First-principles data

crystal; space group; method; vertex-corrected QSGW band gap [eV]; smallest direct gap in vertex-corrected quasiparticle self-consistent GW [eV]
K3S3SbSe; #161; QSGW with the vertex; 4.39; 4.39